formula; space group; functional; result
K2 Mg1 O2; Ibam; r²SCAN shifted to the HSE06 gap; "refractive index in the long-wavelength limit 1.64; electronic dielectric constant 2.70; index of refraction at 589 nm 1.67; long-wavelength birefringence 0.021; refractive-index anisotropy at 589 nm 0.024; Abbe coefficient 35"
Cd1 Cl6 Cs1 Cu1; P312; r²SCAN+rVV10 shifted to the HSE06 gap; "refractive index in the long-wavelength limit 1.92; electronic dielectric constant 3.69; index of refraction at 589 nm 2.40; long-wavelength birefringence 0.061; refractive-index anisotropy at 589 nm 0.071; threshold energy for direct absorption of 1 per micrometer 1.85 eV"
F2 Na1 O2 V1; P2_1; r²SCAN shifted to the HSE06 gap; "refractive index in the long-wavelength limit 1.85; electronic dielectric constant 3.42; index of refraction at 589 nm 1.91; long-wavelength birefringence 0.359; refractive-index anisotropy at 589 nm 0.427; Abbe coefficient 19"
Ra2FePaO6; Fm-3m; r²SCAN+U shifted to the HSE06 gap; "refractive index in the long-wavelength limit 2.12; electronic dielectric constant 4.51; index of refraction at 589 nm 2.19; Abbe coefficient 24; threshold energy for direct absorption of 1 per micrometer 3.70 eV; theoretical onset energy in excess of the band gap Eg 0.19 eV"
F6 Rh1 Sb1; Fm-3m; r²SCAN shifted to the HSE06 gap; "refractive index in the long-wavelength limit 1.99; electronic dielectric constant 3.95; index of refraction at 589 nm 2.20; Abbe coefficient 5.1; threshold energy for direct absorption of 1 per micrometer 2.98 eV; theoretical onset energy in excess of the band gap Eg 0.01 eV"
O7 Ta1 Y3; P-1; r²SCAN shifted to the HSE06 gap; "refractive index in the long-wavelength limit 1.99; electronic dielectric constant 3.95; index of refraction at 589 nm 2.02; long-wavelength birefringence 0.047; refractive-index anisotropy at 589 nm 0.051; Abbe coefficient 40"
Cr3 In1 S8 Zn2; R-3m; r²SCAN shifted to the HSE06 gap; "refractive index in the long-wavelength limit 2.70; electronic dielectric constant 7.28; index of refraction at 589 nm 2.95; long-wavelength birefringence 0.032; refractive-index anisotropy at 589 nm 0.044; threshold energy for direct absorption of 1 per micrometer 2.73 eV"
Ag1 I2 Tl1; I4/mcm; r²SCAN shifted to the HSE06 gap + SOC; "refractive index in the long-wavelength limit 2.55; electronic dielectric constant 6.48; index of refraction at 589 nm 2.83; long-wavelength birefringence 0.052; refractive-index anisotropy at 589 nm 0.047; threshold energy for direct absorption of 1 per micrometer 2.13 eV"
Al1 B1 Cs2 Se4; C2; r²SCAN+rVV10 shifted to the HSE06 gap; "refractive index in the long-wavelength limit 2.05; electronic dielectric constant 4.20; index of refraction at 589 nm 2.12; long-wavelength birefringence 0.135; refractive-index anisotropy at 589 nm 0.153; Abbe coefficient 21"
Bi1 Cl4 Nd3 O4; Pmm2; r²SCAN shifted to the HSE06 gap; "refractive index in the long-wavelength limit 2.06; electronic dielectric constant 4.25; index of refraction at 589 nm 2.11; long-wavelength birefringence 0.056; refractive-index anisotropy at 589 nm 0.058; Abbe coefficient 34"
Ag1 F1 Mo1 O3; P2_1/m; r²SCAN shifted to the HSE06 gap; "refractive index in the long-wavelength limit 2.24; electronic dielectric constant 5.00; index of refraction at 589 nm 2.39; long-wavelength birefringence 0.290; refractive-index anisotropy at 589 nm 0.436; Abbe coefficient 8.6"
C6H5BKN3; P-1; r²SCAN+rVV10 shifted to the HSE06 gap; "refractive index in the long-wavelength limit 1.59; electronic dielectric constant 2.54; index of refraction at 589 nm 1.61; long-wavelength birefringence 0.124; refractive-index anisotropy at 589 nm 0.136; Abbe coefficient 40"
RbPb; I41/acd; r²SCAN shifted to the HSE06 gap; "refractive index in the long-wavelength limit 3.47; electronic dielectric constant 12.1; index of refraction at 589 nm 3.80; long-wavelength birefringence 0.041; refractive-index anisotropy at 589 nm 0.226; threshold energy for direct absorption of 1 per micrometer 1.17 eV"
Mn1 Se3 U1; Cmcm; r²SCAN shifted to the HSE06 gap; "refractive index in the long-wavelength limit 3.31; electronic dielectric constant 11.0; index of refraction at 589 nm 3.33; long-wavelength birefringence 0.282; refractive-index anisotropy at 589 nm 0.688; threshold energy for direct absorption of 1 per micrometer 1.47 eV"
V3O(PO4)3; P21/m; r²SCAN+U shifted to the HSE06 gap; "refractive index in the long-wavelength limit 1.96; electronic dielectric constant 3.83; long-wavelength birefringence 0.072; refractive-index anisotropy at 589 nm 0.463; threshold energy for direct absorption of 1 per micrometer 1.79 eV"
C8H3B2Br4MnO3; P-1; r²SCAN+rVV10 shifted to the HSE06 gap; "refractive index in the long-wavelength limit 1.85; electronic dielectric constant 3.44; index of refraction at 589 nm 1.91; long-wavelength birefringence 0.098; refractive-index anisotropy at 589 nm 0.105; Abbe coefficient 21"